Computed values

We ran HSE06 on RbMoSbO₆ (space group Ima2) and found that its Heyd–Scuseria–Ernzerhof (HSE06) bulk modulus B is 63 GPa, its elastic shear modulus μ at the HSE06 level is 38 GPa and its elastic modulus E at the HSE06 level is 94 GPa. We ran HSE06 on double perovskite Ba₂YSbO₆ (space group Fm3̄m) and found that its Heyd–Scuseria–Ernzerhof (HSE06) bulk modulus B is 143.8 GPa, its elastic shear modulus μ at the HSE06 level is 85 GPa and its elastic modulus E at the HSE06 level is 214 GPa.